{"formula": "Y6CP2Se3", "sg": "C2/m", "xc": "DFT-r2SCAN", "nearest neighbours (Y–C) [Å]": 2.52, "nearest neighbours (Y–P) [Å]": 2.76, "nearest neighbours (Y–Se) [Å]": 2.87}
{"formula": "orthorhombic yttrium hypocarbide (Y2C)", "sg": "Cmcm", "xc": "DFT-r2SCAN", "nearest neighbours (Y–C) [Å]": 2.40}
{"formula": "cubic V6PtGe", "sg": "Pm-3", "xc": "DFT-r2SCAN", "nearest neighbours (V–V) [Å]": 2.38, "nearest neighbours (V–Ge) [Å]": 2.67, "nearest neighbours (V–Pt) [Å]": 2.67}
{"formula": "monoclinic La2CuTiO6", "sg": "P21/c", "xc": "DFT-r2SCAN", "nearest neighbours (Ti–O) [Å]": 1.94, "nearest neighbours (Cu–O) [Å]": 1.95, "nearest neighbours (La–O) [Å]": 2.41}
{"formula": "tetragonal Sc5RhAg4", "sg": "P4/mmm", "xc": "DFT-r2SCAN", "nearest neighbours (Sc–Rh) [Å]": 2.82, "nearest neighbours (Sc–Ag) [Å]": 2.93}
{"formula": "tetragonal Ba2Sr9Ca", "sg": "P4/mmm", "xc": "DFT-r2SCAN", "nearest neighbours (Sr–Ca) [Å]": 4.21, "nearest neighbours (Sr–Sr) [Å]": 4.21, "nearest neighbours (Ba–Sr) [Å]": 4.34}
{"formula": "triclinic C16H20N2O8", "sg": "P-1", "xc": "r2SCAN+rVV10", "nearest neighbours (H–O) [Å]": 0.97, "nearest neighbours (C–H) [Å]": 1.08, "nearest neighbours (C–N) [Å]": 1.30, "nearest neighbours (C–O) [Å]": 1.35, "nearest neighbours (C–C) [Å]": 1.38}
{"formula": "La2ScVS6", "sg": "P21/c", "xc": "DFT-r2SCAN", "nearest neighbours (V–S) [Å]": 2.42, "nearest neighbours (Sc–S) [Å]": 2.53, "nearest neighbours (La–S) [Å]": 2.88}
{"formula": "monoclinic NaIn5Br6", "sg": "C2/m", "xc": "r2SCAN+rVV10", "nearest neighbours (Na–Br) [Å]": 2.86, "nearest neighbours (In–Br) [Å]": 3.04}
{"formula": "orthorhombic ScAuAl2", "sg": "Cmcm", "xc": "DFT-r2SCAN", "nearest neighbours (Au–Al) [Å]": 2.58, "nearest neighbours (Sc–Au) [Å]": 2.83}
{"formula": "triclinic K2HgZn2H6", "sg": "P-1", "xc": "DFT-r2SCAN", "nearest neighbours (Zn–H) [Å]": 1.58, "nearest neighbours (K–H) [Å]": 2.56, "nearest neighbours (Hg–H) [Å]": 3.29}
{"formula": "monoclinic Tl2U3OsO12", "sg": "Cm", "xc": "DFT-r2SCAN", "nearest neighbours (Os–O) [Å]": 1.91, "nearest neighbours (U–O) [Å]": 2.07, "nearest neighbours (Tl–O) [Å]": 2.71}